r2SCAN+rVV10 predicts that AgI₅Tl₃ (P-62c) has a hole mass (in the ab plane) of 1.6 m_e and a hole mass (along c) of 1.0 m_e.